Computed values

crystal; theory; remark; result
TiP₂S₆(100) (Fdd2)/ZnO(112̄0) (P6₃mc); r2SCAN+rVV10; -; "work of separation 0.466 J m-2; shortest nearest-neighbor distance across the interface 1.57 angstrom; interface dipole 0.322 eV"
LiF(100) (Fm3̄m)/MgS(100) (Fm3̄m); r2SCAN+rVV10; -; "work of separation 0.332 J m-2; shortest nearest-neighbor distance across the interface 2.10 angstrom; interface dipole -0.893 eV"
WC(112̄0) (P6̄m2)/In(101) (I4/mmm); r2SCAN+rVV10; -; "work of separation 2.50 J m-2; shortest nearest-neighbor distance across the interface 2.31 angstrom; contact potential 0.801 eV"
Ni₃C(112̄3) (R3̄c)/Ta₂Ni(211) (I4/mcm); r2SCAN+rVV10; -; "work of separation 5.75 J m-2; shortest nearest-neighbor distance across the interface 2.04 angstrom; contact potential 0.826 eV"
F-43m InAs(111)A on R-3m Bi2Se3(0001); r2SCAN+rVV10; -; "work of separation 0.45 J m-2; shortest nearest-neighbor distance across the interface 2.95 angstrom"
BeS(110) (F4̄3m)/CuGaSe₂(101) (I4̄2d); r2SCAN+rVV10; -; "work of separation 0.246 J m-2; shortest nearest-neighbor distance across the interface 2.22 angstrom; interface dipole -0.252 eV"
Cmcm NaAlF4(010) on Fd-3m Ge(111); r2SCAN+rVV10; -; "work of separation 0.199 J m-2; shortest nearest-neighbor distance across the interface 3.02 angstrom; interface dipole -0.0719 eV"
Co(0001) on WO3(−101) (monoclinic tungsten trioxide structure); r2SCAN+rVV10; this method failed a lab check: a work of adhesion's change between two substrates; "work of separation 0.980 J m-2; work of adhesion Wad (at most 2γ_metal) 0.980 J m-2; wetting angle θ 128 degrees"